Calculated properties

Compound	Symmetry	Method	Bulk modulus B0 [GPa]
YAu4Si2	Cmmm	r2SCAN	124